Computed values

compound  space group  case  theory  remark  result
KScO2  R-3m  holes  r2SCAN + spin-orbit coupling  -  (S²σ/τ)_max at room temperature 26 ×10¹⁰ W/(m K² s); (S²σ/τ)_max at T = 600 K 52 ×10¹⁰ W/(m K² s); (S²σ/τ)_max at T = 900 K 66 ×10¹⁰ W/(m K² s)
monoclinic Bi$_{2}$Rh  -  p-type carriers  HSE06 + spin-orbit coupling  -  (S²σ/τ)_max at room temperature 24 ×10¹⁰ W/(m K² s); (S²σ/τ)_max at T = 600 K 48 ×10¹⁰ W/(m K² s); (S²σ/τ)_max at T = 900 K 49 ×10¹⁰ W/(m K² s)
InCuP$_{2}$Se$_{6}$  P-31c, No. 163  electrons in the conduction band  HSE06 + spin-orbit coupling  -  highest power factor normalised by the relaxation time at room temperature with a Seebeck coefficient of magnitude no less than 100 microvolts per K 1.9 ×10¹⁰ W/(m K² s); highest power factor normalised by the relaxation time at 600 K with a Seebeck coefficient of magnitude no less than 100 microvolts per K 8.2 ×10¹⁰ W/(m K² s)
Ca$_{2}$SrSbN  P4/mmm, No. 123  electrons in the conduction band  HSE06 + spin-orbit coupling  -  (S²σ/τ)_max at room temperature 5.3 ×10¹⁰ W/(m K² s); (S²σ/τ)_max at T = 600 K 14 ×10¹⁰ W/(m K² s); (S²σ/τ)_max at T = 900 K 25 ×10¹⁰ W/(m K² s)
RhLiO$_{2}$  Fd-3m, No. 227  electrons in the conduction band  r2SCAN + spin-orbit coupling  -  (S²σ/τ)_max at room temperature 24 ×10¹⁰ W/(m K² s); (S²σ/τ)_max at T = 600 K 57 ×10¹⁰ W/(m K² s); (S²σ/τ)_max at T = 900 K 74 ×10¹⁰ W/(m K² s)
MgSrBaAsP  Cmc2$_{1}$, No. 36  p-type carriers  HSE06 + spin-orbit coupling  -  highest power factor normalised by the relaxation time at room temperature with a Seebeck coefficient of magnitude no less than 100 microvolts per K 6.3 ×10¹⁰ W/(m K² s)
Sc$_{2}$Ba$_{2}$O$_{5}$  Pbam, No. 55  electrons in the conduction band  r2SCAN + spin-orbit coupling  -  (S²σ/τ)_max at room temperature 5.4 ×10¹⁰ W/(m K² s); (S²σ/τ)_max at T = 600 K 15 ×10¹⁰ W/(m K² s); (S²σ/τ)_max at T = 900 K 24 ×10¹⁰ W/(m K² s)
BeCu$_{2}$SiTe$_{4}$  I-42m, No. 121  p-type carriers  HSE06 + spin-orbit coupling  -  (S²σ/τ)_max at room temperature 4.8 ×10¹⁰ W/(m K² s); (S²σ/τ)_max at T = 600 K 18 ×10¹⁰ W/(m K² s); (S²σ/τ)_max at T = 900 K 40 ×10¹⁰ W/(m K² s)
WIn$_{6}$O$_{12}$  R-3, No. 148  p-type carriers  HSE06 + spin-orbit coupling  The holes are so heavy that they may hop rather than move in bands, which the calculation assumes  (S²σ/τ)_max at room temperature 11 ×10¹⁰ W/(m K² s); (S²σ/τ)_max at T = 600 K 14 ×10¹⁰ W/(m K² s); (S²σ/τ)_max at T = 900 K 16 ×10¹⁰ W/(m K² s)
Ga$_{2}$ZnTe$_{3}$Se  P1, No. 1  electrons in the conduction band  HSE06 + spin-orbit coupling  -  (S²σ/τ)_max at room temperature 7.6 ×10¹⁰ W/(m K² s); (S²σ/τ)_max at T = 600 K 27 ×10¹⁰ W/(m K² s); (S²σ/τ)_max at T = 900 K 50 ×10¹⁰ W/(m K² s)
In$_{4}$P$_{6}$N$_{12}$S  Cm, No. 8  electrons in the conduction band  r2SCAN + spin-orbit coupling  The undoped crystal's own electrons and holes change the coefficient by 10 μV/K or more up to 10¹⁹ per cm³ at 900 K, and the second set's often at heavier doping and lower temperature too. Those values hang on the gap, and on giving electrons and holes the same relaxation time. r2SCAN usually makes a gap too narrow. HSE06 gives these bands a gap of 1.52 eV  (S²σ/τ)_max at room temperature 6.4 ×10¹⁰ W/(m K² s); (S²σ/τ)_max at T = 600 K 14 ×10¹⁰ W/(m K² s); (S²σ/τ)_max at T = 900 K 17 ×10¹⁰ W/(m K² s)
WO$_{8}$P$_{2}$  C2/m, No. 12  electrons in the conduction band  r2SCAN + spin-orbit coupling  -  (S²σ/τ)_max at room temperature 24 ×10¹⁰ W/(m K² s); (S²σ/τ)_max at T = 600 K 42 ×10¹⁰ W/(m K² s); (S²σ/τ)_max at T = 900 K 52 ×10¹⁰ W/(m K² s)
GeS  P21/m  holes  HSE06 + spin-orbit coupling  -  highest power factor normalised by the relaxation time at room temperature with a Seebeck coefficient of magnitude no less than 100 microvolts per K 4.5 ×10¹⁰ W/(m K² s); highest power factor normalised by the relaxation time at 600 K with a Seebeck coefficient of magnitude no less than 100 microvolts per K 15 ×10¹⁰ W/(m K² s)
NbSbO$_{4}$  Pnna, No. 52  electrons in the conduction band  r2SCAN + spin-orbit coupling  -  (S²σ/τ)_max at room temperature 10 ×10¹⁰ W/(m K² s); (S²σ/τ)_max at T = 600 K 24 ×10¹⁰ W/(m K² s); (S²σ/τ)_max at T = 900 K 36 ×10¹⁰ W/(m K² s)
TaLiO$_{3}$  Pnma, No. 62  p-type carriers  r2SCAN + spin-orbit coupling  -  (S²σ/τ)_max at room temperature 18 ×10¹⁰ W/(m K² s); (S²σ/τ)_max at T = 600 K 36 ×10¹⁰ W/(m K² s); (S²σ/τ)_max at T = 900 K 48 ×10¹⁰ W/(m K² s)
CaSr$_{3}$F$_{8}$  I4/mmm, No. 139  p-type carriers  HSE06 + spin-orbit coupling  -  (S²σ/τ)_max at room temperature 40 ×10¹⁰ W/(m K² s); (S²σ/τ)_max at T = 600 K 51 ×10¹⁰ W/(m K² s); (S²σ/τ)_max at T = 900 K 52 ×10¹⁰ W/(m K² s)
K2TiF6  #164  electrons  HSE06 + spin-orbit coupling  The electrons are so heavy that they may hop rather than move in bands, which the calculation assumes  (S²σ/τ)_max at room temperature 6.9 ×10¹⁰ W/(m K² s); (S²σ/τ)_max at T = 600 K 4.9 ×10¹⁰ W/(m K² s); (S²σ/τ)_max at T = 900 K 3.6 ×10¹⁰ W/(m K² s)
Ag$_{6}$SrF$_{8}$  R-3, No. 148  p-type carriers  r2SCAN + spin-orbit coupling  The undoped crystal's own electrons and holes change the coefficient by 10 μV/K or more up to 10¹⁸ per cm³ at 600 K and up to 10¹⁹ at 900 K, and the second set's often at heavier doping and lower temperature too. Those values, of which some even have their sign reversed, hang on the gap, and on giving electrons and holes the same relaxation time. r2SCAN usually makes a gap too narrow. HSE06 gives these bands a gap of 2.39 eV; The holes are so heavy that they may hop rather than move in bands, which the calculation assumes  (S²σ/τ)_max at room temperature 2.2 ×10¹⁰ W/(m K² s); (S²σ/τ)_max at T = 600 K 3.6 ×10¹⁰ W/(m K² s); (S²σ/τ)_max at T = 900 K 4.5 ×10¹⁰ W/(m K² s)
α-Ce(SO$_{4}$)$_{2}$·4H$_{2}$O  -  electrons in the conduction band  r2SCAN + spin-orbit coupling  The undoped crystal's own electrons and holes change the coefficient by 10 μV/K or more up to 10¹⁸ per cm³ at 600 K and up to 10²⁰ at 900 K, and the second set's often at heavier doping and lower temperature too. Those values, of which some even have their sign reversed, hang on the gap, and on giving electrons and holes the same relaxation time. r2SCAN usually makes a gap too narrow. HSE06 gives these bands a gap of 2.56 eV; The electrons are so heavy that they may hop rather than move in bands, which the calculation assumes  (S²σ/τ)_max at room temperature 0.28 ×10¹⁰ W/(m K² s); (S²σ/τ)_max at T = 600 K 0.30 ×10¹⁰ W/(m K² s)
PdCaP$_{2}$O$_{7}$  Imma, No. 74  p-type carriers  HSE06 + spin-orbit coupling  -  (S²σ/τ)_max at room temperature 27 ×10¹⁰ W/(m K² s); (S²σ/τ)_max at T = 600 K 37 ×10¹⁰ W/(m K² s); (S²σ/τ)_max at T = 900 K 43 ×10¹⁰ W/(m K² s)
CuS2F  C2221  holes  HSE06 + spin-orbit coupling  -  (S²σ/τ)_max at room temperature 0.20 ×10¹⁰ W/(m K² s); (S²σ/τ)_max at T = 600 K 0.67 ×10¹⁰ W/(m K² s); (S²σ/τ)_max at T = 900 K 1.1 ×10¹⁰ W/(m K² s)
CaTi2O5  Pmmn  electrons  r2SCAN + spin-orbit coupling  -  (S²σ/τ)_max at room temperature 9.8 ×10¹⁰ W/(m K² s); (S²σ/τ)_max at T = 600 K 20 ×10¹⁰ W/(m K² s); (S²σ/τ)_max at T = 900 K 27 ×10¹⁰ W/(m K² s)
SnCdCu$_{2}$SeS$_{3}$  Cm, No. 8  electrons in the conduction band  HSE06 + spin-orbit coupling  -  (S²σ/τ)_max at room temperature 1.4 ×10¹⁰ W/(m K² s); (S²σ/τ)_max at T = 600 K 3.9 ×10¹⁰ W/(m K² s); (S²σ/τ)_max at T = 900 K 7.8 ×10¹⁰ W/(m K² s)
AgSbF6  Ia-3  electrons  r2SCAN + spin-orbit coupling  -  highest power factor normalised by the relaxation time at 900 K with a Seebeck coefficient of magnitude no less than 100 microvolts per K 16 ×10¹⁰ W/(m K² s)
In$_{2}$Zn$_{5}$S$_{8}$  I-4m2, No. 119  electrons in the conduction band  r2SCAN + spin-orbit coupling  -  highest power factor normalised by the relaxation time at 900 K with a Seebeck coefficient of magnitude no less than 100 microvolts per K 9.0 ×10¹⁰ W/(m K² s)
HfZrO4  Cmmm  electrons  HSE06 + spin-orbit coupling  -  (S²σ/τ)_max at room temperature 16 ×10¹⁰ W/(m K² s); (S²σ/τ)_max at T = 600 K 47 ×10¹⁰ W/(m K² s); (S²σ/τ)_max at T = 900 K 85 ×10¹⁰ W/(m K² s)
ZrCu$_{2}$TeS$_{2}$  C2/m, No. 12  p-type carriers  r2SCAN + spin-orbit coupling  The undoped crystal's own electrons and holes change the coefficient by 10 μV/K or more up to 10¹⁹ per cm³ at 600 K and up to 10¹⁹ at 900 K, and the second set's often at heavier doping and lower temperature too. Those values hang on the gap, and on giving electrons and holes the same relaxation time. r2SCAN usually makes a gap too narrow. HSE06 gives these bands a gap of 0.65 eV  (S²σ/τ)_max at room temperature 6.7 ×10¹⁰ W/(m K² s); (S²σ/τ)_max at T = 600 K 13 ×10¹⁰ W/(m K² s); (S²σ/τ)_max at T = 900 K 16 ×10¹⁰ W/(m K² s)
In$_{2}$CaS$_{4}$  Cccm, No. 66  electrons in the conduction band  HSE06 + spin-orbit coupling  -  highest power factor normalised by the relaxation time at room temperature with a Seebeck coefficient of magnitude no less than 100 microvolts per K 13 ×10¹⁰ W/(m K² s)
wurtzite-stannite ZnCu$_{2}$GeS$_{4}$  Pmn2$_{1}$, No. 31  electrons in the conduction band  r2SCAN + spin-orbit coupling  The undoped crystal's own electrons and holes change the coefficient by 10 μV/K or more up to 10¹⁸ per cm³ at 900 K, and the second set's often at heavier doping and lower temperature too. Those values hang on the gap, and on giving electrons and holes the same relaxation time. r2SCAN usually makes a gap too narrow. HSE06 gives these bands a gap of 1.77 eV  (S²σ/τ)_max at room temperature 7.6 ×10¹⁰ W/(m K² s); (S²σ/τ)_max at T = 600 K 21 ×10¹⁰ W/(m K² s); (S²σ/τ)_max at T = 900 K 33 ×10¹⁰ W/(m K² s)
PdBiSbO$_{6}$  P312, No. 149  p-type carriers  HSE06 + spin-orbit coupling  -  highest power factor normalised by the relaxation time at room temperature with a Seebeck coefficient of magnitude no less than 100 microvolts per K 7.4 ×10¹⁰ W/(m K² s)
double perovskite InSr$_{2}$SbO$_{6}$  -  electrons in the conduction band  HSE06 + spin-orbit coupling  -  (S²σ/τ)_max at T = 900 K 12 ×10¹⁰ W/(m K² s)
RhSi  P2$_{1}$/c, No. 14  electrons in the conduction band  r2SCAN + spin-orbit coupling  The undoped crystal's own electrons and holes change the coefficient by 10 μV/K or more up to 10²¹ per cm³ at 300 K, up to 10²¹ at 600 K and up to 10²¹ at 900 K, and the second set's often at heavier doping and lower temperature too. Those values hang on the overlap, and on giving electrons and holes the same relaxation time. HSE06 gives these bands no gap  (S²σ/τ)_max at room temperature 7.0 ×10¹⁰ W/(m K² s); (S²σ/τ)_max at T = 600 K 16 ×10¹⁰ W/(m K² s); (S²σ/τ)_max at T = 900 K 23 ×10¹⁰ W/(m K² s)